crystal; symmetry; case; method; adsorption energy E_ads of NH3 calculated with the HSE06 hybrid functional [eV]
cubic LaAlO3; Pm-3m; (110) surface; the study of adsorption in HSE06 (starting from r2SCAN's structures); -0.98